DFT-LDA predicts that Pb3STeSe in C2/m (remark: doubtful) has a directionally averaged hole effective mass (harmonic mean) of 0.123 m0.